According to r²SCAN, the nickel rhodium silicide Ni₃RhSi₄ (Pm) has an energy above the convex hull of 4 meV/atom, an energy of cohesion of 5.32 eV per atom, a N(EF) of 0.24 per eV per atom, a band value of the electronic specific heat coefficient of 4.56 mJ/(mol K²) and a crystal density of 6.52 g/cm^3.

At the r²SCAN level, the La-Ru-Sn compound LaRuSn₂ (P2₁/m) shows an energy above the convex hull of 23 meV/atom, an energy of cohesion of 4.76 eV per atom, a N(EF) of 0.34 per eV per atom, a band value of the electronic specific heat coefficient of 3.24 mJ/(mol K²), a crystal density of 7.87 g/cm^3 and a ΔEf with SOC of -0.573 eV per atom.